Computed values

ordered ZnSe0.75S0.25 [#160] | derived from HSE06 and from an estimate of the branch point (r2SCAN) | EBP − E_CBM (shifted) -0.971 eV